Computed values

Q: What does a hydrogen-like model (on r2SCAN+rVV10's band mass) give for the hydrogen interstitial in HgAg$_2$GeSe$_3$S (Cm, #8) (remark: a hydrogen-like estimate)?
A: The defect's deepest level, from the nearer band edge is 0.01 eV and the defect's donor level, below the conduction-band bottom is 0.01 eV.

Q: What does r2SCAN, against HSE06's band edges give for a zinc dopant on a gallium site in hexagonal GaInO$_3$ (P6$_3$/mmc, #194)?
A: The defect's deepest level, from the nearer band edge is 1.46 eV and the dopant acceptor level above the valence-band top is 1.46 eV.